{"compound": "Mg4Pd3Sn8", "space_group": "P-4m2", "method": "DFT (r2SCAN)", "ε1 at 633 nm": -15, "imaginary relative permittivity (2nk) at 633 nm": 25}
{"compound": "Zr5MoZn4", "space_group": "P4/mmm", "method": "DFT (r2SCAN)", "ε1 at 633 nm": 5.3, "imaginary relative permittivity (2nk) at 633 nm": 21}
{"compound": "ScMg4Pd5", "space_group": "P4/mmm", "method": "DFT (r2SCAN)", "ε1 at 633 nm": -9.3, "imaginary relative permittivity (2nk) at 633 nm": 11}
{"compound": "Ba2Pd4SbAs3", "space_group": "P-4m2", "method": "DFT (r2SCAN)", "ε1 at 633 nm": -5.3, "imaginary relative permittivity (2nk) at 633 nm": 7.3}
{"compound": "Y4SnGe2", "space_group": "I-42d", "method": "DFT (r2SCAN)", "ε1 at 633 nm": 3.9, "imaginary relative permittivity (2nk) at 633 nm": 17}
{"compound": "Ti4TaCo5", "space_group": "P4/mmm", "method": "DFT (r2SCAN)", "ε1 at 633 nm": 13, "imaginary relative permittivity (2nk) at 633 nm": 19}